First-principles data

| compound | symmetry | functional | result |
|---|---|---|---|
| TiRa4O6 | Cmcm, #63 | r²SCAN | volume of the conventional unit cell 840.4 Å³; number of formula units Z 4; volume per atom 19.10 Å³ |
| Si2CGe | R3m, #160 | PBE | unit cell volume (hexagonal axes, 12 atoms) 183.5 Å³ |